Simulation summary

Nb5CuSn3 [P63/mcm, #193] by r²SCAN => unit cell volume (18 atoms) 330.1 Å³, volume per atom 18.34 Å³
CoPt2Ni [P-1, #2] by PBEsol => unit cell volume 52.22 Å³, number of atoms in the cell 4
Pd3Au2AgPb2 [Amm2] by r²SCAN => unit cell volume 297.2 Å³, number of atoms in the cell 16
In4GaP4As [Cm, #8] by PBEsol => unit cell volume 494.3 Å³, number of formula units Z 2, volume per atom 24.71 Å³
matlockite-type BaFCl [P4/nmm] by PET-MAD-S 1.6 (machine-learned potential) => unit cell volume (Z = 2) 140.7 Å³
MgZn4Se2STe2 [Cm, #8] by SevenNet-0 (machine-learned potential) => unit cell volume 516.4 Å³, number of atoms in the cell 20
C3H9ClSi [P21/m, #11] by HSE06+D3 => unit cell volume (Z = 2) 313.2 Å³
Ba2SnTiO6 [Amm2, #38] by MACE-MPA-0 (machine-learned potential) => unit cell volume 281.6 Å³, number of atoms in the cell 20, volume per atom 14.08 Å³
K2AgIn3Se6 [C2/c, #15] by r²SCAN => unit cell volume 2941 Å³, number of atoms in the cell 96
In2AlP3 [Imm2, #44] by r2SCAN+rVV10 => unit cell volume (12 atoms) 283.2 Å³
Zr6PtSb2 [P-62m, #189] by PBEsol => unit cell volume (Z = 1) 192.0 Å³
LaCd2SbO6 [R3, #146] by HSE06 => unit cell volume (hexagonal axes) 412.2 Å³, number of formula units Z 3
orthorhombic ZnSb [Pbca, #61] by SevenNet-0 (machine-learned potential) => unit cell volume 404.0 Å³, number of formula units Z 8
L12 Fe3Pd [Pm-3m, #221] by LDA (remark: doubtful) => unit cell volume (4 atoms) 45.29 Å³, volume per atom 11.32 Å³
LaAu2Si2 [Fmmm, #69] by HSE06 => unit cell volume 389.2 Å³, number of atoms in the cell 20
MoMn3Te4 [P-43m, #215] by PBEsol (remark: doubtful) => unit cell volume (Z = 1) 199.2 Å³
SnTe [P63/mmc, #194] by PBEsol => unit cell volume 155.8 Å³, number of formula units Z 2
Hf2AlN [R3m, #160] by PET-OMAD-S (machine-learned potential) => unit cell volume (hexagonal axes, 12 atoms) 185.9 Å³
In3PAsSb [Cm, #8] by PET-OMAD-S (machine-learned potential) => unit cell volume 349.7 Å³, number of atoms in the cell 12
NbWIrO9 [P3m1, #156] by HSE06 => unit cell volume 163.5 Å³, number of atoms in the cell 12, volume per atom 13.62 Å³
InAl2BAs4 [Cm] by r²SCAN => unit cell volume 348.5 Å³, number of atoms in the cell 16
ScAgPdIn [F-43m, #216] by HSE06 => unit cell volume 294.1 Å³, number of atoms in the cell 16, volume per atom 18.38 Å³
CoNi2Ge4 [R-3m, #166] by PBEsol => unit cell volume (hexagonal axes) 296.6 Å³, number of atoms in the cell 21, volume per atom 14.12 Å³
Rh4Al3 [R-3, #148] by r²SCAN => unit cell volume (hexagonal axes) 562.4 Å³, number of formula units Z 6